Simulation summary

Calculations on Ca4MnFeN4 (space group Cm) with HSE06 (remark: not the ground state; doubtful) yield a unit-cell volume of 313.4 Å³ and a number of atoms in the cell of 20.
With r2SCAN, we obtain for tetragonal CuBiOTe (space group P4/nmm, tetragonal) a unit-cell volume of 156.6 Å³ and a number of formula units Z of 2.
Calculations on monoclinic CrRu2 (space group C2/m, monoclinic) with PBEsol yield a unit-cell volume of 152.5 Å³ and a number of atoms in the cell of 12.
With optB88-vdW, we obtain for monoclinic AlVTe2O8 (space group P2_1/c, monoclinic) a cell volume V (48 atoms) of 625.0 Å³.
Calculations on orthorhombic HfTi3N4 (space group Cmmm, orthorhombic) with PET-OMat-S (machine-learned potential) yield a unit cell volume of 163.0 Å³ and a number of formula units Z of 2.
Calculations on monoclinic Ca10CoCr9O38(O2) (space group C2, monoclinic) with r2SCAN+U yield a unit-cell volume (Z = 2) of 1640 Å³.
Calculations on rhombohedral Na6TiBr8 (space group R-3m, rhombohedral) with r2SCAN+U+rVV10 yield a unit cell volume (hexagonal axes, 45 atoms) of 1208 Å³.
Calculations on PbI2 (space group I4/mmm) with PBE yield a cell volume V (Z = 2) of 260.6 Å³.
Calculations on cubic Na2PdH6 (space group Fm-3m, cubic) with PET-MAD-S 1.6 (machine-learned potential) yield a unit cell volume of 386.8 Å³ and a number of formula units Z of 4.
Calculations on D023 HfAl3 with r2SCAN-L yield a unit-cell volume of 268.6 Å³ and a number of atoms in the cell of 16.
With PET-OMAD-S (machine-learned potential), we obtain for rock-salt SnP (space group Fm-3m, cubic) a unit cell volume of 167.3 Å³ and a number of formula units Z of 4.
With PBEsol, we obtain for tetragonal CSi3 (space group P-4m2, tetragonal) a conventional cell volume of 58.54 Å³ and a number of formula units Z of 1.